First-principles data

At the GFN1-xTB (tight binding) level, GeSi7 in Amm2 shows a cell volume of 356.2 Å³ and a number of atoms in the cell of 16.
At the DFT-PBEsol level, rock-salt PbSe shows a unit cell volume (8 atoms) of 226.5 Å³.